Compound, Symmetry, Method, Result
Ru2Pt intermetallic, I4/mmm, HISS, unit cell volume 82.13 Å³; number of atoms in the cell 6
CeNiAl4, Cmcm, r2SCAN, unit cell volume 424.1 Å³; number of atoms in the cell 24
Ba4Zn4SiGePb2, Imm2, HSE06, volume of the conventional unit cell 731.3 Å³; number of formula units Z 2
KLaPt4, F-43m, r2SCAN+rVV10, unit-cell volume 464.4 Å³; number of formula units Z 4
KNa2BN2, I4/mmm, PBEsol, unit-cell volume 181.7 Å³; number of formula units Z 2
Ti3TeSe2, C2/m, r2SCAN+D3(BJ), cell volume (24 atoms) 475.9 Å³
CoCuSnBi intermetallic, P3m1, PBE, unit cell volume 77.25 Å³; number of formula units Z 1
manganese telluride (Mn2Te3), R-3, PET-OMat-S (machine-learned potential), cell volume (hexagonal axes) 769.5 Å³; number of formula units Z 6